First-principles data

When cubic CrSi (P2_13) is calculated with AM05 (remark: doubtful), the cell volume is 93.48 Å³, the number of formula units Z is 4 and the volume per atom is 11.68 Å³.